First-principles data

Formula & Theory & Remark & Mean Born effective charge (BEC) on aluminum atoms [e] & Mean Born effective charge (BEC) on oxygen atoms [e] & Mean Born effective charge (BEC) on tantalum atoms [e] \\
\hline
amorphous tantalum aluminum oxide (Ta0.68Al0.32O2.18) & r²SCAN+rVV10 & a learned potential made the glass & 3.18 & -2.27 & 5.80 \\